PBE0 run on CaMn3SiGe3O12 (R-3, no. 148), lattice parameters set to CaCu3SiGe3O12 values finished: net magnetization = 0.8 μ_B/atom
DFT-PBEsol run on MgTeO3 (Pnma, no. 62) finished: net magnetization = 0.0 μ_B/atom
DFT (r2SCAN) run on intermetallic V4WMn5 (P4/mmm, no. 123) finished: net magnetization = 0.2 μ_B/atom
DFT (r2SCAN) run on Rb3Au3Zn4 (P-3m1) finished: net magnetization = 0.0 μ_B/atom
r²SCAN+rVV10 run on RbSbS3 (P21) finished: net magnetization = 0.0 μ_B/atom
r²SCAN+rVV10 run on HfZr3O (hafnium zirconium oxide) (Pm-3m, no. 221) finished: net magnetization = 0.0 μ_B/atom
DFT (r2SCAN) run on Hg2MnZnS2Se2 (P1, no. 1), under biaxial strain of +3% in the (001) plane finished: net magnetization = 0.0 μ_B/atom
DFT-PBEsol run on Co2TlSe2 (cobalt thallium selenide) (I4/mmm, no. 139) finished: net magnetization = 0.3 μ_B/atom
hybrid DFT (HSE06) run on NaLaScSbO6 (Pc, no. 7) finished: net magnetization = 0.0 μ_B/atom
hybrid DFT (HSE06) run on PbLu2Se4 (lead lutetium selenide) (Pnma, no. 62) finished: net magnetization = 0.0 μ_B/atom
DFT (r2SCAN) run on PtSi2O6 (C2/c, no. 15) finished: net magnetization = 0.0 μ_B/atom
DFT (r2SCAN) run on TiFeGe2 (Pbam) finished: net magnetization = 0.0 μ_B/atom
DFT (r2SCAN) run on Na2TiV2Se6 (sodium titanium vanadium selenide) (P-1, no. 2) finished: net magnetization = 0.4 μ_B/atom
OFR2 run on TaFe3 (Fm-3m) finished: net magnetization = 1.3 μ_B/atom
r²SCAN+rVV10 run on Rb3ScCr2Se6 (rubidium scandium chromium selenide) (C2/m, no. 12) finished: net magnetization = 0.5 μ_B/atom
r²SCAN+rVV10 run on La2MgNiO6 (lanthanum magnesium nickel oxide) (R-3, no. 148) finished: net magnetization = 0.0 μ_B/atom
DFT (r2SCAN) run on intermetallic Pd9Zn10 (Immm, no. 71) finished: net magnetization = 0.0 μ_B/atom
B3LYP run on Cu8Al7NbO16 (copper aluminum niobium oxide) (R-3m, no. 166) finished: net magnetization = 0.0 μ_B/atom
r²SCAN+rVV10 run on CaPbSnGeTe4 (Pmmm, no. 47) finished: net magnetization = 0.0 μ_B/atom
r²SCANh run on Ba16WTe7O40 (P-1, no. 2) finished: net magnetization = 0.0 μ_B/atom
DFT (r2SCAN) run on Cu2PtRuO5 (copper platinum ruthenium oxide) (P-1, no. 2) finished: net magnetization = 0.0 μ_B/atom
r²SCAN+U run on CaCu2O3 (calcium copper oxide) (Cmmm, no. 65) finished: net magnetization = 0.0 μ_B/atom
r²SCAN+rVV10 run on KGaTe2 (potassium gallium telluride) (I-42d, no. 122) finished: net magnetization = 0.0 μ_B/atom
hybrid DFT (HSE06) run on GePo3O8 (Ia-3, no. 206) finished: net magnetization = 0.0 μ_B/atom